DFT results

With r2SCAN+rVV10, we obtain for C16H12CoO6 (P21/c) an electrons per atom (filled shells, O 2p) of 4.5 and a band centre from the valence band top (filled shells, O 2p) of -5.12 eV. With r²SCAN, we obtain for intermetallic Sr2MgAg3 (#8) a reflectance (450 nm) of 66 %, a reflectance (550 nm) of 72 %, a reflectance (633 nm) of 70 % and a reflectance (650 nm) of 69 %. With r²SCAN, we obtain for Sr2HoSbO6 (#14) (at 300 K) a cubic forces at classical thermal displacements percent of harmonic of 14, a four phonon percent of heat carrying phonons scattering of 10 and a tunnelling percent of conductivity of 11. In experiments on CrGeTe3 (R-3), the bulk modulus is 48 GPa (298 K, Birch-Murnaghan fit with pressure derivative 4, high-pressure XRD). With r2SCAN+rVV10, we obtain for chromium germanium tritelluride (#148) a bulk modulus of 30 GPa.